| Formula | Symmetry | System | Method | Result |
|---|---|---|---|---|
| SrRhAs | P63/mmc, hexagonal | (11-20) facet, 6.2-Å-thick slab | r2SCAN meta-GGA | density of states within about 0.2 eV of the Fermi level 0.581 states/eV per atom |
| Zr2Ta3Ir | P63/mmc, hexagonal | (10-10) facet, 4.8-Å-thick slab | DFT (PBEsol) | density of states within about 0.2 eV of the Fermi level 1.527 states/eV per atom |
| PtRhCuAl3 | Pmm2, orthorhombic | in the PtAgCuAl3 lattice | vdW-DF-cx | density of states within about 0.2 eV of the Fermi level 0.483 states/eV per atom |
| Ti5S4 | I4/m, tetragonal | (1 1 0) facet, 6.6-Å-thick slab | MS1 | density of states within about 0.2 eV of the Fermi level 0.448 states/eV per atom |
| Ti4TaRu | C2/m, monoclinic | (0 1 0) facet, 8.9-Å-thick slab | optB88-vdW | density of states within about 0.2 eV of the Fermi level 1.339 states/eV per atom |
| HfSeTe | P3m1, trigonal | at 4.5 gigapascals | LDA (VWN) | density of states within about 0.2 eV of the Fermi level 0.260 states/eV per atom; mean Fermi velocity 4.294 10⁵ m/s |
| CaIrInGa2Al | Pmma | (001) surface, 7.1 Å film | optB88-vdW | density of states within about 0.2 eV of the Fermi level 0.803 states/eV per atom |
| PbSi7C2 | Cm | - | DFT (PBEsol) | density of states within about 0.2 eV of the Fermi level 0.077 states/eV per atom |
| Pd3Ge | Pnma, orthorhombic | (0 1 0) facet, 11.6-Å-thick slab | r2SCAN+SOC | density of states within about 0.2 eV of the Fermi level 0.444 states/eV per atom |
| AgAuCuSn | P21/m, monoclinic | (0 1 0) facet, 9.0-Å-thick slab | r2SCAN+SOC | density of states within about 0.2 eV of the Fermi level 0.317 states/eV per atom |
| Ti3TaCN3 | P4/mmm, tetragonal | - | WC | density of states within about 0.2 eV of the Fermi level 0.385 states/eV per atom |
| PtPd2NiGe4 | Pm, monoclinic | +3% [001] uniaxial strain | SOGGA | density of states within about 0.2 eV of the Fermi level 0.307 states/eV per atom; energy relative to the unstrained cell 4.983 meV/atom; uniaxial stress, positive in tension 3.620 GPa |